Computed values

crystal, symmetry, method, remark, result
C6H14CuN4O12, P-1, r²SCAN+D3(BJ), -, M_tot per f.u. 1.00 Bohr magnetons
Fe6ZnGe, P4/mmm, DFT (r2SCAN), another spin order may be lower, total spin moment per formula unit 14.70 μB
Zr3Fe3CuGe2, P-62m, DFT (r2SCAN), -, total magnetic moment 7.28 μB per formula unit
MnFe2CoNi8, P4/mmm, DFT (PBE), another spin order may be lower, net moment 15.70 μB/formula unit
Ti4SnO10, P-1, r²SCAN+rVV10, -, net magnetic moment 0.00 μB per formula unit
CaFeIn3O4, C2/m, DFT (r2SCAN), the magnetic order is undecided, total magnetic moment per formula unit 2.83 μB
Rb2InCrF6, Fm-3m, r²SCAN+U, -, M_tot per f.u. 0.00 Bohr magnetons
YMnAlS4, Imma, DFT (r2SCAN), -, magnetic moment 0.00 μB per formula unit
Li3InV2O8, R3, DFT (r2SCAN), -, magnetic moment per formula unit 0.00 μB
4H-SrMnO3, -, DFT (r2SCAN), -, net moment 0.00 μB/formula unit
AcOBr, P4/nmm, DFT (r2SCAN), -, magnetic moment 0.00 μB per formula unit
Gd3AmS6, P21/m, DFT (r2SCAN), -, magnetic moment 6.0 μB per formula unit
Fe3NiB4, Pmn2_1, SCAN, another spin order may be lower, total magnetic moment per formula unit 4.27 μB
SrFeO4, I4_1/amd, r²SCANh, -, magnetic moment per formula unit 0.00 μB
CsCl-type LiAu, -, DFT (r2SCAN), -, M_tot per f.u. 0.00 Bohr magnetons
KNi2Ga9, P-62m, DFT (r2SCAN), -, total magnetic moment 0.00 μB per formula unit